DFT results

## Au$_{2}$Ni (space group Cmcm, no. 63)
GGA-PBEsol results
remark: doubtful: two programs disagree under PBEsol
RI at 193 nm: 1.555

## PbCaK$_{2}$I$_{6}$ (space group Fm$\bar{3}$m, no. 225)
GGA-PBEsol results
RI at 193 nm: 1.427
extinction coefficient at 193 nm: 1.446
directionally averaged long-wavelength refractive index: 2.003
signed birefringence (n$_{ε}$ − n$_{ω}$): 0.000